First-principles data

GGA-PBEsol predicts that Ca<sub>2</sub>H<sub>2</sub>BrI in P4mm, tetragonal has a unit cell volume (6 atoms) of 126.0 Å³.
r²SCAN gives CdRh<sub>4</sub>Zn<sub>2</sub>Ge in P4/mmm, tetragonal a unit cell volume (8 atoms) of 112.9 Å³.